DFT results

r2SCAN+rVV10 run on orthorhombic Ag2EuSe4Sn (I222, no. 23) finished: absolute local spin moment on Eu including SOC = 6.88 μ_B
r2SCAN+rVV10 run on monoclinic Cl4F2K2Pa (C2/m, no. 12) finished: absolute local spin moment on Pa including SOC = 0.71 μ_B, net spin moment μS from a spin-orbit calculation = 0.94 μB per formula unit
r²SCAN run on orthorhombic Fe2Ga6Hf3 (Pmmn, no. 59) finished: absolute local spin moment on Fe including SOC = 2.54 μ_B
r2SCAN+U run on monoclinic FeIrKO6 (C2, no. 5) finished: absolute local spin moment on Fe including SOC = 3.18 μ_B, absolute local spin moment on Ir including SOC = 0.57 μ_B
r²SCAN run on tetragonal BiCu2F8Li (I422, no. 97) finished: absolute local spin moment on Cu including SOC = 0.76 μ_B
r2SCAN+rVV10 run on PuICl2 (Cmcm) finished: absolute local spin moment on Pu including SOC = 4.62 μ_B, net spin moment μS from a spin-orbit calculation = 4.85 μB per formula unit
r²SCAN run on tetragonal GaPt2V (P4/mmm, no. 123) finished: absolute local spin moment on V including SOC = 1.76 μ_B
r2SCAN+U run on tetragonal BiFeO6Sr2 (I4/m, no. 87) finished: absolute local spin moment on Fe including SOC = 3.94 μ_B
r2SCAN+rVV10 run on cubic Au3MnTe4 (P-43m, no. 215) finished: absolute local spin moment on Mn including SOC = 4.30 μ_B
r2SCAN+rVV10 run on tetragonal Cl10NRb3Re2 (I4/mmm, no. 139) finished: absolute local spin moment on Re including SOC = 0.76 μ_B, absolute local spin moment on N including SOC = 0.27 μ_B
r2SCAN+U run on Sr2CrSnO6 (P4/mmm) finished: absolute local spin moment on Cr including SOC = 1.66 μ_B
r²SCAN run on monoclinic Li5NpSe5 (C2/m, no. 12) finished: absolute local spin moment on Np including SOC = 2.36 μ_B